Calculated properties

Au2AgSr2 (Immm) by DFT-r2SCAN (remark: metallic, and in good metals electrons carry most of the heat) → bulk over shear modulus 2.52, longitudinal sound speed 3.03 km/s, transverse sound speed 1.55 km/s, mean sound speed 1.73 km/s, Debye temperature 173 K, minimum lattice thermal conductivity 0.38 W/(m K)
Ni12Li2P7 (P-6) by DFT-r2SCAN (remark: metallic, and in good metals electrons carry most of the heat) → bulk over shear modulus 3.28, longitudinal sound speed 6.09 km/s, transverse sound speed 2.84 km/s, mean sound speed 3.19 km/s, Debye temperature 420 K, minimum lattice thermal conductivity 1.3 W/(m K)
AlGa7O12 (P-1) by DFT-r2SCAN → bulk over shear modulus 2.21, longitudinal sound speed 7.23 km/s, transverse sound speed 3.84 km/s, mean sound speed 4.29 km/s, Debye temperature 586 K, minimum lattice thermal conductivity 1.7 W/(m K)
Ca2PtZn2 (C2/c) by DFT-r2SCAN (remark: metallic, and in good metals electrons carry most of the heat) → bulk over shear modulus 2.68, longitudinal sound speed 3.49 km/s, transverse sound speed 1.74 km/s, mean sound speed 1.96 km/s, Debye temperature 209 K, minimum lattice thermal conductivity 0.50 W/(m K)
ZnZr4 (I4/m) by DFT-r2SCAN (remark: metallic, and in good metals electrons carry most of the heat) → bulk over shear modulus 2.59, longitudinal sound speed 4.55 km/s, transverse sound speed 2.29 km/s, mean sound speed 2.57 km/s, Debye temperature 276 K, minimum lattice thermal conductivity 0.66 W/(m K)
NbTiHf2O (P4/mmm) by DFT-r2SCAN (remark: metallic, and in good metals electrons carry most of the heat) → bulk over shear modulus 2.24, longitudinal sound speed 5.01 km/s, transverse sound speed 2.65 km/s, mean sound speed 2.96 km/s, Debye temperature 347 K, minimum lattice thermal conductivity 0.89 W/(m K)
PdMn2Hf3 (P4/mmm) by DFT-r2SCAN (remark: metallic, and in good metals electrons carry most of the heat) → bulk over shear modulus 2.21, longitudinal sound speed 4.64 km/s, transverse sound speed 2.46 km/s, mean sound speed 2.75 km/s, Debye temperature 323 K, minimum lattice thermal conductivity 0.83 W/(m K)
HfEuSi2O7 (C2) by DFT-r2SCAN → bulk over shear modulus 2.20, longitudinal sound speed 6.28 km/s, transverse sound speed 3.34 km/s, mean sound speed 3.74 km/s, Debye temperature 476 K, minimum lattice thermal conductivity 1.3 W/(m K)
Rh2ThGe2 (I4/mmm) by DFT-r2SCAN (remark: metallic, and in good metals electrons carry most of the heat) → bulk over shear modulus 2.14, longitudinal sound speed 4.92 km/s, transverse sound speed 2.64 km/s, mean sound speed 2.95 km/s, Debye temperature 334 K, minimum lattice thermal conductivity 0.82 W/(m K)
Cr4CoMgO8 (I-4m2) by r²SCAN+U → bulk over shear modulus 2.52, longitudinal sound speed 7.84 km/s, transverse sound speed 3.99 km/s, mean sound speed 4.48 km/s, Debye temperature 611 K, minimum lattice thermal conductivity 1.9 W/(m K)
In2TiZr3 (Cmmm) by DFT-r2SCAN (remark: metallic, and in good metals electrons carry most of the heat) → bulk over shear modulus 2.35, longitudinal sound speed 4.68 km/s, transverse sound speed 2.44 km/s, mean sound speed 2.73 km/s, Debye temperature 292 K, minimum lattice thermal conductivity 0.69 W/(m K)
Sr7Hf(BO3)6 (R-3) by DFT-r2SCAN → bulk over shear modulus 1.09, longitudinal sound speed 4.60 km/s, transverse sound speed 2.95 km/s, mean sound speed 3.25 km/s, Debye temperature 408 K, minimum lattice thermal conductivity 1.0 W/(m K)
BiSrF7 (P21/m) by DFT-r2SCAN → bulk over shear modulus 1.95, longitudinal sound speed 3.90 km/s, transverse sound speed 2.15 km/s, mean sound speed 2.40 km/s, Debye temperature 298 K, minimum lattice thermal conductivity 0.80 W/(m K)
AuNiY (C2/m) by DFT-r2SCAN (remark: metallic, and in good metals electrons carry most of the heat) → bulk over shear modulus 3.38, longitudinal sound speed 3.90 km/s, transverse sound speed 1.80 km/s, mean sound speed 2.02 km/s, Debye temperature 227 K, minimum lattice thermal conductivity 0.59 W/(m K)
In2CoMg (Cmcm) by DFT-r2SCAN (remark: metallic, and in good metals electrons carry most of the heat) → bulk over shear modulus 1.99, longitudinal sound speed 4.04 km/s, transverse sound speed 2.21 km/s, mean sound speed 2.47 km/s, Debye temperature 275 K, minimum lattice thermal conductivity 0.66 W/(m K)
PtNi2Si4 (R-3m) by DFT-r2SCAN (remark: metallic, and in good metals electrons carry most of the heat) → bulk over shear modulus 2.44, longitudinal sound speed 6.13 km/s, transverse sound speed 3.16 km/s, mean sound speed 3.53 km/s, Debye temperature 441 K, minimum lattice thermal conductivity 1.2 W/(m K)